First-principles data

Ti2ZnBaO6 in C2/c by r2SCAN + SOC => spin splitting of the valence band 0.00 meV, α (VB spin splitting) 0.00 eV Å, spin-splitting energy ΔE (CB) 0.00 meV, CB spin-splitting coefficient α 0.00 eV Å
C24H26N4O14Zn in P-1 by r2SCAN + SOC => spin splitting of the valence band 0.00 meV, α (VB spin splitting) 0.00 eV Å, spin-splitting energy ΔE (CB) 0.00 meV, CB spin-splitting coefficient α 0.00 eV Å
glaserite-type Mo2NaK3O8 in P-3m1 by r2SCAN + SOC => spin splitting of the valence band 0.00 meV, α (VB spin splitting) 0.00 eV Å, spin-splitting energy ΔE (CB) 0.00 meV, CB spin-splitting coefficient α 0.00 eV Å
Ca2K2Ge2O7 in P-31m by r2SCAN + SOC => spin splitting of the valence band 0.00 meV, α (VB spin splitting) 0.00 eV Å, spin-splitting energy ΔE (CB) 0.00 meV, CB spin-splitting coefficient α 0.00 eV Å
C6H16GaNO in P21 by r2SCAN + SOC => spin splitting of the valence band 1 meV, spin-splitting energy ΔE (CB) 0.00 meV
RbNa(BF4)2 in R-3m by r2SCAN + SOC => spin splitting of the valence band 0.00 meV, α (VB spin splitting) 0.00 eV Å, spin-splitting energy ΔE (CB) 0.00 meV, CB spin-splitting coefficient α 0.00 eV Å
LiNaCs2Se2 in Ibam by r2SCAN + SOC => spin splitting of the valence band 0.00 meV, α (VB spin splitting) 0.00 eV Å, spin-splitting energy ΔE (CB) 0.00 meV, CB spin-splitting coefficient α 0.00 eV Å
NbSr3NaO6 in R-3c by r2SCAN + SOC => spin splitting of the valence band 0.00 meV, α (VB spin splitting) 0.00 eV Å, spin-splitting energy ΔE (CB) 0.00 meV, CB spin-splitting coefficient α 0.00 eV Å
C16H6N4O4 in P21 by r2SCAN + SOC => spin splitting of the valence band 0.00 meV, spin-splitting energy ΔE (CB) 0.00 meV
In2BaTe4 in P4/nbm by r2SCAN + SOC => spin splitting of the valence band 0.00 meV, α (VB spin splitting) 0.00 eV Å, spin-splitting energy ΔE (CB) 0.00 meV, CB spin-splitting coefficient α 0.00 eV Å
In2BaAs2 in P2/m by r2SCAN + SOC => spin splitting of the valence band 0.00 meV, α (VB spin splitting) 0.00 eV Å, spin-splitting energy ΔE (CB) 0.00 meV, CB spin-splitting coefficient α 0.00 eV Å
titanium pyrophosphate in C2/c by r2SCAN + SOC => spin splitting of the valence band 0.00 meV, α (VB spin splitting) 0.00 eV Å, spin-splitting energy ΔE (CB) 0.00 meV, CB spin-splitting coefficient α 0.00 eV Å
Fr3LaSb2O6 in P-3m1 by r2SCAN + SOC => spin splitting of the valence band 0.00 meV, α (VB spin splitting) 0.00 eV Å, spin-splitting energy ΔE (CB) 0.00 meV, CB spin-splitting coefficient α 0.00 eV Å
Hf2Pd2AlSb in I-42d by r2SCAN + SOC => spin splitting of the valence band 55 meV, spin-splitting energy ΔE (CB) 0.00 meV
ZrCsPS5 in P-1 by r2SCAN + SOC => spin splitting of the valence band 0.00 meV, α (VB spin splitting) 0.00 eV Å, spin-splitting energy ΔE (CB) 0.00 meV, CB spin-splitting coefficient α 0.00 eV Å
Na5CsSe3 in Cmcm by r2SCAN + SOC => spin splitting of the valence band 0.00 meV, α (VB spin splitting) 0.00 eV Å, spin-splitting energy ΔE (CB) 0.00 meV, CB spin-splitting coefficient α 0.00 eV Å
nitrochlorobenzene in P-1 by r2SCAN + SOC => spin splitting of the valence band 0.00 meV, α (VB spin splitting) 0.00 eV Å, spin-splitting energy ΔE (CB) 0.00 meV, CB spin-splitting coefficient α 0.00 eV Å
ScYLa2Se6 in P21/c by r2SCAN + SOC => spin splitting of the valence band 0.00 meV, α (VB spin splitting) 0.00 eV Å, spin-splitting energy ΔE (CB) 0.00 meV, CB spin-splitting coefficient α 0.00 eV Å